{"compound": "Sc6SbP3S2", "space_group": "C2/m", "method": "r²SCAN", "resistivity times mean free path along worst axis [×10⁻¹⁶ Ω m²]": 23.0}
{"compound": "Ti2Ge3Si", "space_group": "Pmma", "method": "r²SCAN", "resistivity times mean free path along worst axis [×10⁻¹⁶ Ω m²]": 53.6}
{"compound": "VWSb", "space_group": "I4/mmm", "method": "r²SCAN+rVV10", "resistivity times mean free path along worst axis [×10⁻¹⁶ Ω m²]": 380}
{"compound": "Ca3Ni2Al2", "space_group": "Pbcm", "method": "r²SCAN", "resistivity times mean free path along worst axis [×10⁻¹⁶ Ω m²]": 65.5}
{"compound": "ScZrMo2C3", "space_group": "Cm", "method": "r²SCAN", "resistivity times mean free path along worst axis [×10⁻¹⁶ Ω m²]": 20.4}
{"compound": "ZrPdAl5", "space_group": "P4/mmm", "method": "r²SCAN", "resistivity times mean free path along worst axis [×10⁻¹⁶ Ω m²]": 29.1}
{"compound": "SrZn2Al", "space_group": "Cmcm", "method": "r²SCAN", "resistivity times mean free path along worst axis [×10⁻¹⁶ Ω m²]": 22.9}
{"compound": "MgMnCu4Ga2", "space_group": "P4/mmm", "method": "r²SCAN", "resistivity times mean free path along worst axis [×10⁻¹⁶ Ω m²]": 14.2, "spin polarisation of current [%]": 50}
{"compound": "Y2Sc3Si4", "space_group": "Pnma", "method": "r²SCAN", "resistivity times mean free path along worst axis [×10⁻¹⁶ Ω m²]": 49.1}
{"compound": "ScTaRu", "space_group": "I4/mmm", "method": "r²SCAN", "resistivity times mean free path along worst axis [×10⁻¹⁶ Ω m²]": 50.0}
{"compound": "Pt2InS3", "space_group": "P-3m1", "method": "r²SCAN", "resistivity times mean free path along worst axis [×10⁻¹⁶ Ω m²]": 42.6}
{"compound": "CoPtGa2", "space_group": "P4/mmm", "method": "r²SCAN", "resistivity times mean free path along worst axis [×10⁻¹⁶ Ω m²]": 13.3, "spin polarisation of current [%]": 42}
{"compound": "BaNiRhP2", "space_group": "I-4m2", "method": "r²SCAN", "resistivity times mean free path along worst axis [×10⁻¹⁶ Ω m²]": 28.1}
{"compound": "Sc5Ga2Bi", "space_group": "I4/mcm", "method": "r²SCAN", "resistivity times mean free path along worst axis [×10⁻¹⁶ Ω m²]": 28.4, "spin polarisation of current [%]": 41}
{"compound": "ZrAg9", "space_group": "C2/m", "method": "r²SCAN", "resistivity times mean free path along worst axis [×10⁻¹⁶ Ω m²]": 20.8}
{"compound": "Ti5Sn3S", "space_group": "P63/mcm", "method": "r²SCAN", "resistivity times mean free path along worst axis [×10⁻¹⁶ Ω m²]": 31.3}
{"compound": "BaLaIrO6", "space_group": "P312", "method": "r²SCAN", "resistivity times mean free path along worst axis [×10⁻¹⁶ Ω m²]": 110, "spin polarisation of current [%]": 100}
{"compound": "Hf4Ta2C3As3", "space_group": "C2/c", "method": "r²SCAN", "resistivity times mean free path along worst axis [×10⁻¹⁶ Ω m²]": 44.7}
{"compound": "Ti2Fe4Ga3", "space_group": "P-3m1", "method": "r²SCAN", "resistivity times mean free path along worst axis [×10⁻¹⁶ Ω m²]": 25.7}
{"compound": "Ba2Rh4InSb3", "space_group": "P-4m2", "method": "r²SCAN", "resistivity times mean free path along worst axis [×10⁻¹⁶ Ω m²]": 34.7}
{"compound": "Ba4YRe2O12", "space_group": "R-3m", "method": "r²SCAN", "resistivity times mean free path along worst axis [×10⁻¹⁶ Ω m²]": 114, "spin polarisation of current [%]": 99}
{"compound": "ZrTiSi4", "space_group": "Amm2", "method": "r²SCAN", "resistivity times mean free path along worst axis [×10⁻¹⁶ Ω m²]": 57.3}
{"compound": "ZrPd7Al2", "space_group": "I4/mmm", "method": "r²SCAN", "resistivity times mean free path along worst axis [×10⁻¹⁶ Ω m²]": 49.2}
{"compound": "Ca3NiPt8", "space_group": "R-3m", "method": "r²SCAN", "resistivity times mean free path along worst axis [×10⁻¹⁶ Ω m²]": 34.2}
{"compound": "Zr10Sn3Sb3", "space_group": "P-62m", "method": "r²SCAN", "resistivity times mean free path along worst axis [×10⁻¹⁶ Ω m²]": 52.0}
{"compound": "Nb5Ni4P4", "space_group": "I4/m", "method": "r²SCAN", "resistivity times mean free path along worst axis [×10⁻¹⁶ Ω m²]": 25.4}
{"compound": "La2Ag4Zn3Ga", "space_group": "P-4m2", "method": "r²SCAN", "resistivity times mean free path along worst axis [×10⁻¹⁶ Ω m²]": 27.4}
{"compound": "La6As3TeS2", "space_group": "C2/m", "method": "r²SCAN+rVV10", "resistivity times mean free path along worst axis [×10⁻¹⁶ Ω m²]": 25.5}
{"compound": "V3Rh2Pd3", "space_group": "Immm", "method": "r²SCAN", "resistivity times mean free path along worst axis [×10⁻¹⁶ Ω m²]": 27.9}
{"compound": "WAl6", "space_group": "Cmcm", "method": "r²SCAN", "resistivity times mean free path along worst axis [×10⁻¹⁶ Ω m²]": 27.2}
{"compound": "Ti2IrPt", "space_group": "Cmmm", "method": "r²SCAN", "resistivity times mean free path along worst axis [×10⁻¹⁶ Ω m²]": 10.5}
{"compound": "BaZrSb2", "space_group": "R-3m", "method": "r²SCAN+rVV10", "resistivity times mean free path along worst axis [×10⁻¹⁶ Ω m²]": 74.3}